Computed values

SrO<sub>2</sub> (Immm) was studied in r²SCAN, where its unit cell volume equals 91.77 Å³ and its number of formula units Z equals 2.
BaAgSn<sub>6</sub> (P4/mmm) was studied in PBEsol, where its unit cell volume (Z = 1) equals 235.7 Å³ and its volume per atom equals 29.46 Å³.
Within vdW-DF3-opt2, Ta<sub>2</sub>Te (P4/nmm) is found to have a unit cell volume of 128.8 Å³ and a number of atoms in the cell of 6.
Within LDA, B<sub>2</sub>NP (Cm) is found to have a unit cell volume (8 atoms) of 76.34 Å³.
Ti<sub>4</sub>Al<sub>3</sub> (P6<sub>3</sub>/m) was studied in EAM (force field), where its unit cell volume (14 atoms) equals 246.0 Å³.
Within LDA, HfZrO4 (P-4m2) is found to have a unit cell volume (6 atoms) of 64.14 Å³.
Within r²SCAN+rVV10, RuSF<sub>2</sub> (P2<sub>1</sub>/c) is found to have a unit cell volume of 1095 Å³ and a number of formula units Z of 20.
CsIn(AsO<sub>4</sub>)F (Pna2<sub>1</sub>) was studied in HSEsol, where its unit cell volume equals 1086 Å³ and its number of formula units Z equals 8.
Within r²SCAN, NbMo7 (P4/mmm) is found to have a unit cell volume of 127.1 Å³, a number of formula units Z of 1 and a volume per atom of 15.89 Å³.
V5Ga3 (I4/mcm) was studied in PBE, where its unit cell volume (32 atoms) equals 449.3 Å³.
NbW2MoS8 (P3m1) was studied in PBE+D3(BJ), where its unit cell volume (12 atoms) equals 211.6 Å³.
Nb<sub>2</sub>W<sub>2</sub>Mo (C2/m) was studied in LDA, where its unit cell volume equals 159.8 Å³, its number of formula units Z equals 2 and its volume per atom equals 15.98 Å³.
Within PET-OMAD-S (machine-learned potential), ordered Mg<sub>0.5</sub>Hg<sub>0.5</sub>O (Pmmn) is found to have a unit cell volume of 96.65 Å³ and a number of atoms in the cell of 8.
1T-Gd<sub>2</sub>CCl<sub>2</sub> was studied in r²SCAN+rVV10, where its unit cell volume equals 112.2 Å³, its number of formula units Z equals 1 and its volume per atom equals 22.45 Å³.
Tb<sub>2</sub>Pd<sub>5</sub>Ge<sub>2</sub> (P4/mmm) was studied in r²SCAN, where its unit cell volume equals 159.2 Å³ and its number of atoms in the cell equals 9.
Ta<sub>2</sub>VRu<sub>3</sub> (P6<sub>3</sub>/mmc) was studied in r²SCAN, where its unit cell volume equals 182.3 Å³, its number of formula units Z equals 2 and its volume per atom equals 15.19 Å³.
LaBiScAlO6 (P4/n) was studied in MACE-MPA-0 (machine-learned potential), where its unit cell volume (20 atoms) equals 245.0 Å³.
Within HSE06+D3, ordered Mg<sub>0.75</sub>Cd<sub>0.25</sub>Te (P-43m) is found to have a unit cell volume of 258.8 Å³, a number of atoms in the cell of 8 and a volume per atom of 32.35 Å³.
Within r²SCAN, MoRu4Al3 (Cmmm) is found to have a unit cell volume (Z = 4) of 437.1 Å³ and a volume per atom of 13.66 Å³.
Within HSE06, InGa<sub>6</sub>Sb<sub>7</sub> (R3) is found to have a unit cell volume (hexagonal axes, 42 atoms) of 1249 Å³.
Within PBEsol, In<sub>2</sub>NAs (P-4m2) is found to have a unit cell volume of 84.59 Å³ and a number of atoms in the cell of 4.
Within r²SCAN, Cs<sub>2</sub>CaI<sub>3</sub>Cl (Immm) is found to have a unit cell volume (Z = 2) of 651.8 Å³ and a volume per atom of 46.56 Å³.
Within HSE06, In<sub>3</sub>PSb<sub>2</sub> (P3m1) is found to have a unit cell volume (6 atoms) of 190.9 Å³.
Within r²SCAN+rVV10, B<sub>2</sub>O<sub>3</sub>-II is found to have a unit cell volume of 147.4 Å³ and a number of atoms in the cell of 20.